r2SCAN+U run on Zn2CoFe3O8 (R-3m) finished: unit-cell volume (hexagonal axes) = 448.6 Å³, number of formula units Z = 3, volume per atom = 10.68 Å³
PBEsol run on BaCaTi2O6 (Amm2) finished: cell volume V = 242.8 Å³, number of formula units Z = 2, volume per atom = 12.14 Å³